Calculated properties

r2SCAN predicts that tetragonal CrNi₅Sb (space group P4/mmm, No. 123) has an interband ε2 (3 eV) of 15 and an interband ε2 (5 eV) of 7.7. r2SCAN gives orthorhombic Y₂Ag₄Al₃ (space group Fmmm, No. 69) an interband ε2 (3 eV) of 12 and an interband ε2 (5 eV) of 7.1. r2SCAN gives orthorhombic Ca₇Tl₂PbN₂ (space group Cmmm, No. 65) an interband ε2 (3 eV) of 6.1 and an interband ε2 (5 eV) of 5.1. r2SCAN gives rhombohedral YIr₃Si₇ (space group R3̄c, No. 167) an interband ε2 (0.5 eV) of 0.01, an interband ε2 (0.75 eV) of 1.2, an interband ε2 (1 eV) of 6.0, an interband ε2 (1.25 eV) of 7.6, an interband ε2 (1.5 eV) of 12 and an interband ε2 (2 eV) of 16.